Q: What does HSE06 give for interstitial C in WO3 (P21/c)?
A: The mean energy of the phonons coupled to hole capture by a centre of charge +3 is 74 meV and the emission linewidth at room temperature for hole capture by the +3 charge state is 0.55 eV.